Computed values

At the r²SCAN level, HfZrBiP (P$\bar{6}$m2) shows a Fermi-level DOS projected onto Hf 5d orbitals (per eV per Hf atom) of 0.39, a Fermi-level DOS projected onto Zr 4d orbitals (per eV per Zr atom) of 0.46, a Fermi-level DOS projected onto Bi 6s orbitals (per eV per Bi atom) of 0.007, a Fermi-level DOS projected onto Bi 6p orbitals (per eV per Bi atom) of 0.050 and a Fermi-level DOS projected onto P 3p orbitals (per eV per P atom) of 0.020.
At the r²SCAN level, YMo$_{2}$Ga$_{2}$ (I4/mmm) shows an electronic density of states at the Fermi level N(E$_{F}$) of 0.28 per eV per atom.
At the r2SCAN and r2SCAN+rVV10 level, CaAu$_{2}$GeS$_{4}$ (I222) shows a largest linear electro-optic coefficient of 2.08 pm/V, a (n³r)_max of 29.6 pm/V and a highest n³r normalized by the relative permittivity in the field direction of 2.25 pm/V.
At the r2SCAN+rVV10 level, Cu2MnGaTe4 (I-42m) shows an avg. Bader vol. (Cu) of 16.6 Å³, an avg. Bader vol. (Mn) of 16.6 Å³, an avg. Bader vol. (Ga) of 18.1 Å³ and an avg. Bader vol. (Te) of 37.2 Å³.
At the r²SCAN level, Na$_{2}$Li$_{2}$NpO$_{4}$ (C2/m) shows a VB1–VB2 splitting in the spin channel of the VBM of 0.00 eV.
At the HSE06 level, MgCrP4O12 (C2/c) shows a calculated E$_{g}$ of 3.71 eV.
At the r²SCAN level, LiEuW2O8 (P2/c) shows a hull distance of 0.0 meV atom⁻¹, a cohesive energy (E$_{coh}$) of 6.13 eV atom⁻¹, a density of 7.24 g/cm3 and a formation energy with SOC of -2.588 eV atom⁻¹.
At the r2SCAN+SOC level, Sc$_{2}$S$_{3}$ (scandium(III) sulfide) (P$\bar{3}$m1) shows a r2SCAN-calculated gap including spin-orbit effects of 1.92 eV. Experiment gives Sc2S3 (Fddd) a band gap of 2.78 eV.
At the r²SCAN level, chalcopyrite cadmium germanium phosphide (I$\bar{4}$2d) (uniaxially strained by -1% along [001]) shows a lowest q = 0 optical phonon frequency ν$_{opt}$ (minus sign if imaginary) of 64.44 cm^-1.
According to r2SCAN+rVV10, amorphous Zr75Al13Si12 oxide (remark: a learned potential made the glass) has a density of 4.928 g/cm3, a Young modulus of 135.493 GPa, a mean coordination of the cations of 6.000, an average bond length d$_{avg}$ of 2.061 Å and a formation energy per atom (E$_{form}$) of -3.514 eV atom⁻¹.
At the PBEsol level, Sc3Ni6ZnIn2 (Immm) (remark: doubtful: the average over energy may be far from the value at the Fermi level itself, and can even change the other way) shows a DOS near E$_{F}$ (about ±0.4 eV) of 0.668 states/eV per atom.
According to r2SCAN+rVV10 with HSE06 band edges, ZrGeTe$_{4}$(010) covered by rhombohedral BaTiO$_{3}$(11$\bar{2}$0) has a VBO (BaTiO$_{3}$ relative to ZrGeTe$_{4}$) of -2.60 eV and a CBO (BaTiO$_{3}$ relative to ZrGeTe$_{4}$) of 0.43 eV.
At the r²SCAN level, LaUCd$_{2}$Sb$_{2}$O$_{2}$ (P4mm) shows a U spin moment magnitude (with SOC) of 2.16 Bohr magnetons and a total spin magnetization with SOC of 2.84 μB per formula unit.
At the r2SCAN with HSE06 band edges level, Co on Nd's site in NdB3O6 (C2/c) (remark: further charges may be stable; 4f levels left out) shows a charge-state transition level (0/1−) referenced to the VBM of 1.68 eV, a charge-state transition level (0/1−) under the CBM of 5.71 eV, a charge-state transition level (1−/2−) referenced to the VBM of 5.44 eV, a charge-state transition level (1−/2−) under the CBM of 1.94 eV, a charge-state transition level (2−/4−) referenced to the VBM of 6.15 eV and a charge-state transition level (2−/4−) under the CBM of 1.23 eV.
According to r2SCAN+rVV10, non-crystalline lanthanum hafnium aluminum oxide (La$_{0.46}$Hf$_{0.31}$Al$_{0.23}$O$_{1.655}$) (remark: a learned potential made the glass) has a density of 6.59 g/cm3.
At the r²SCAN level, SrAg$_{2}$S$_{2}$ (P$\bar{3}$m1) shows an electron band mass of 0.21 m₀.